Simulation summary

Li2NpO4 in Pnma; r2SCAN+U; conventional cell volume 320.0 Å³; number of atoms in the cell 28
ReCoAl2 in No. 225; r2SCAN; conventional cell volume (Z = 4) 206.4 Å³
strontium magnesium molybdenum oxide in No. 2; PET-OMAD-S (machine-learned potential); conventional cell volume (10 atoms) 121.9 Å³
AgIn2AlF6 in Fm-3m; r2SCAN; conventional cell volume (40 atoms) 608.7 Å³